Computed values

VW7 in Im-3m was studied in r²SCAN, where its formation energy equals -0.1 eV/atom.
Within r²SCAN, La2Rh4Sb3Ti in P-4m2 is found to have a formation energy of -1.0 eV/atom.
Within GGA-PBEsol, ordered NiGe0.5Si0.5 in P2_1 is found to have a formation energy of -0.3 eV/atom.
Within r²SCAN+rVV10, I6In2K3Tl in C2/m is found to have a formation energy of -1.1 eV/atom.
CaP3Rh6Si in P-6m2 was studied in r²SCAN, where its formation energy equals -1.0 eV/atom.
Within HSE06+D3(BJ), LuInO3 in Cmc21 (remark: doubtful: it includes the strain energy of another functional's geometry) is found to have a formation energy of -2.7 eV/atom.
Within PET-OMat-S (machine-learned potential), CaLa5S8 in I-4 is found to have a formation energy of -2.2 eV/atom.
A random alloy of Cu2CdGeTe3.6Se0.4 in I-42m was studied in r²SCAN+rVV10, where its formation energy equals -0.2 eV/atom.
AlGeNi14 in P4/mmm was studied in r²SCAN, where its formation energy equals -0.1 eV/atom.
Within r²SCAN, CuHg2AlS4 in I-42m is found to have a formation energy of -0.6 eV/atom.
Within r²SCAN+rVV10, HRb2SbSn in P2_1/m is found to have a formation energy of -0.4 eV/atom.
hydrogen silsesquioxane in R-3 was studied in r²SCAN+D4, where its formation energy equals -1.9 eV/atom.
Within r²SCAN, CSY2 in R-3m is found to have a formation energy of -1.5 eV/atom.
NpSbSe4 in C2/m was studied in r²SCAN+rVV10, where its formation energy equals -0.8 eV/atom.
Ru7Al in Fm-3m was studied in PET-MAD-S 1.6 (machine-learned potential), where its formation energy equals 0.1 eV/atom.
Within HSE06+D3, K4Si23 in Pm-3n is found to have a formation energy of 0.0 eV/atom.
Within r²SCAN+D3(BJ), I3OP in Pmn2_1 is found to have a formation energy of -0.8 eV/atom.
Ta4Sb2AsP in P-3m1 was studied in r²SCAN, where its formation energy equals -0.2 eV/atom.
Within r²SCAN+rVV10, Br8Na2NpSr in P2/m is found to have a formation energy of -1.8 eV/atom.
Within RPA@r²SCAN, Rh2AlSi2 in P-3m1 is found to have a formation energy of -0.6 eV/atom.
C3MoNb4Ta in Cm was studied in r²SCAN, where its formation energy equals -0.6 eV/atom.
Within r²SCAN, LaO12Pd7 in Im-3 is found to have a formation energy of -0.9 eV/atom.
Hg5Ni3O8 in R-3m was studied in r²SCAN, where its formation energy equals -0.6 eV/atom.
B20 CoSi in P213 was studied in r²SCAN, where its formation energy equals -0.5 eV/atom. Measurements on it find a formation enthalpy of -24 kcal/mol (FeSi type).
Within GGA-PBEsol, InS3Sc6Tl2 in C2/m is found to have a formation energy of -1.2 eV/atom.
C4H4BrKN2O3 in P21/c was studied in r²SCAN+rVV10, where its formation energy equals -0.8 eV/atom.
Within r²SCAN, TeTi2Zr in Cmcm is found to have a formation energy of -0.5 eV/atom.
Within r²SCAN, AgRuSc4 in P4/mmm is found to have a formation energy of -0.3 eV/atom.
Within MACE-MPA-0 (machine-learned potential), β-silver aluminate is found to have a formation energy of -2.0 eV/atom.
Within r²SCAN+rVV10, Co2TeBr2 in I-4m2 is found to have a formation energy of -0.3 eV/atom.
Within r²SCAN+rVV10, AsCsO8PTa in Cm is found to have a formation energy of -2.4 eV/atom.
CaLa4Y2 in R-3m was studied in r²SCAN, where its formation energy equals 0.0 eV/atom.